| Compound | Functional | Remark | Computed gap with tail states [eV] |
|---|---|---|---|
| amorphous Si64Al36 oxynitride with 35% N | r²SCAN | a learned potential made the glass | 3.836 |
| amorphous La44Al39Si17 oxide | HSE06 | a learned potential made the glass | 5.413 |
| amorphous Ta2O5 | HSE06 | a learned potential made the glass | 4.88 |
| amorphous Si94Al6 oxide | HSE06 | a learned potential made the glass | 6.253 |